HSE06, as a correction to r2SCAN+rVV10 gives a (10-14)-oriented surface of calcite-type InBO3 a surface ionization potential from the HSE06 hybrid functional of 8.45 eV and an EA (HSE06, most stable surface) of 3.66 eV.
HSE06, as a correction to r2SCAN predicts that the (001) surface of SrGeO3 (space group P212121) has a surface ionization potential from the HSE06 hybrid functional of 7.09 eV and a surface EA (HSE06) of 1.67 eV.
HSE06, as a correction to r2SCAN+U+rVV10 predicts that the (100) surface of ZnMnGeO4 (space group Pnma) (remark: about 1.2 eV more on a face of like energy) has a surface ionization potential from the HSE06 hybrid functional of 5.16 eV and an EA (HSE06, most stable surface) of 2.41 eV.
HSE06, as a correction to r2SCAN+rVV10 predicts that a (100)-oriented surface of NaCl-type GaN has a surface ionization potential from the HSE06 hybrid functional of 5.15 eV and an EA (HSE06, most stable surface) of 3.00 eV. In experiments on GaN (P63mc), the surface ionisation energy is 7.5 eV (p-type; sum of electron affinity and band gap) and the surface electron affinity is 4.1 eV.
HSE06, as a correction to r2SCAN+U+rVV10 predicts that the (103) surface of Ca2MnF6 (space group I4/mmm) has a surface ionization potential from the HSE06 hybrid functional of 7.67 eV and an EA (HSE06, most stable surface) of 1.18 eV.